1. Nb2WB6 (R-3m, no. 166): DFT-HSE06 unit cell volume (hexagonal axes) 242.0 Å³, number of atoms in the cell 27
2. Ti5MoN6 (C2/m, no. 12): DFT-PBEsol unit cell volume (Z = 2) 225.3 Å³